Computed values

Calculations on orthorhombic Mg2PSe [Cmmm] with r²SCAN shifted to the HSE06 gap yield a calculated absorption onset relative to the band gap of 0.24 eV, an E_onset (direct absorption, α = 10/μm) of 3.47 eV, a direct optical absorption coefficient α at λ = 589 nm of 0.63 per μm and a theoretical maximum power conversion efficiency of a 0.5 μm thick solar cell from direct absorption of 17.2 %.

With r2SCAN, we obtain for monoclinic BaIn2P4O14 [C2/c] (temp. 600 K) a lattice thermal conductivity along the a axis within a single 100 nm grain of 1.1 W/m-K, a lattice thermal conductivity κ_L of an individual 100 nm crystallite along the b axis of 0.70 W/m-K and a c-axis κ_ph within one 100 nm crystallite of 0.99 W/m-K.

With PBEsol+SOC, we obtain for monoclinic NiCuBa2O4 [C2/m] a largest atomic spin magnetic moment of 0.464 μ_B and a maximum absolute site-resolved orbital moment m_orb of 0.017 μ_B.

With PBEsol, we obtain for Mg2CdZn2Se5 [Imm2] a hole conductivity effective mass (directional harmonic mean) of 0.527 mₑ, a G_H of 19.19 GPa, an aggregate Young's modulus Y (VRH) of 51.52 GPa, a Poisson's ratio ν_H in the Hill approximation of 0.343 and an isotropic aggregate V_P of 4.186 km/s.

With r²SCAN+rVV10, we obtain for SrPdBi2 [P4/nmm] an unscreened free-carrier plasma energy ħω_p of 5.04 eV, a lowest principal unscreened plasma frequency of 1.82 eV, an energy of the lowest plasmon mode of 2.68 eV, a width Δ(ħω) of the transparency band above the plasmon of 0.00 eV, a negative of the ratio of the real to the imaginary part of the permittivity at 633 nm of 1.0 and an opaque-surface solar absorptance α_sol of 35 %.

With r2SCAN, we obtain for monoclinic RhNa5O5 [C2/m] a formation energy from the elements of -1.31 eV atom⁻¹.

With r2SCAN, we obtain for monoclinic ordered BaSn0.5Ge0.5 [P21/m] a plasma frequency ω_p of 1.74 eV, a root mean square (RMS) electron velocity on the Fermi surface of 4.15 ×10⁵ m/s, a product of resistivity and mean free path of 76.0 ×10⁻¹⁶ Ω m², a lowest free-carrier plasma energy of 0.78 eV, a largest principal value of ω_p of 2.36 eV and a figure of merit ρλ along the optimal transport axis of 45.2 ×10⁻¹⁶ Ω m².

With r2SCAN, we obtain for monoclinic InCu2Sc8 [C2/m] an EFG V_zz (Cu) of 2.92 ×10²¹ V/m², an EFG asymmetry parameter η at the Cu site of 0.94, a magnitude of C_Q(Cu) of 15.5 MHz, a highest Cu NQR frequency of 8.84 MHz, an EFG V_zz (In) of 3.29 ×10²¹ V/m² and an EFG asymmetry parameter η at the In site of 0.50.

With r²SCAN+U, we obtain for monoclinic V2ZrO6 [Cm] a volumetric mass density of 4.72 g/cm³ and a decomposition energy (negative if stable) of 63 meV per atom.

With r2SCAN, we obtain for tetragonal Zn2CuPt2NiTi2 [P-4m2] a partial DOS of Ti 3d states at E_F per eV and Ti atom of 1.08, a partial DOS of Ni 3d states at E_F per eV and Ni atom of 0.58, a partial DOS of Pt 5d states at E_F per eV and Pt atom of 0.22, a partial DOS of Cu 3d states at E_F per eV and Cu atom of 0.20 and a partial DOS of Zn 3d states at E_F per eV and Zn atom of 0.008.

With r2SCAN, we obtain for orthorhombic ScCuPbSe3 [Cmcm] a calculated band gap of 0.99 eV.

Calculations on BaGa4Se7 [Pc] with r²SCAN+rVV10 and r²SCAN yield a piezoelectric stress coefficient e_33 maximized over crystal orientation of 0.39 C/m², an effective d_33 along the optimum direction of 9.3 pC/N, a highest shear-mode piezoelectric charge coefficient of 14.5 pC/N, a hydrostatic piezoelectric strain coefficient (magnitude) of 1.4 pC/N, a maximum longitudinal piezoelectric voltage coefficient of 73.3 mV m/N and a maximum thickness-mode electromechanical coupling coefficient k_t² of 2.0 %.